DFT results

At the r2SCAN+rVV10 with HSE06 band edges level, a substitutional bromine atom (Br_Se) in trigonal Se shows a zero-phonon line (ZPL) for hole capture at q = -1 of 0.81 eV, a structural relaxation energy after a defect of charge -1 captures a hole of 0.35 eV, an average phonon energy ⟨ħω⟩ for hole trapping at a defect of charge -1 of 9 meV, a classical barrier for nonradiative hole capture in charge state -1 of 0.15 eV, a peak photon energy emitted if hole capture by the -1 charge state is radiative of 0.46 eV and an emission bandwidth at 300 K for hole capture by a center of charge -1 of 0.32 eV.